Simulation summary

1. ZrNi4Sn in F-43m: LDA cell volume V 309.5 Å³, number of atoms in the cell 24
2. MnAl in Pm-3m: LAK (remark: doubtful) conventional cell volume (Z = 1) 29.23 Å³